First-principles data

Task: estimate the r²SCAN result for a lutetium substitutional on scandium in ScCaB4 [P6/mmm, hexagonal] (substitution level 1/4).
Answer: lattice constant a 3.204 Å, length of lattice vector c 7.583 Å, ⟨d⟩ from the doped site to its 12 NNs 2.551 Å and atomic volume change ΔΩ/Ω0 1.408 %